Calculated properties

We ran r2SCAN+U on MnInF$_{4}$ in P-1, no. 2 and found that its K$_{0}$ is 94 GPa.

When CaLa4Y in P4/mmm is calculated with DFT (r2SCAN), the K$_{0}$ is 24 GPa.